Simulation summary

Li3MnF6 (P1)
functional: r²SCAN+U, an upper bound
barrier height ΔE for switching the polarization from +P to −P: 27.6 meV atom⁻¹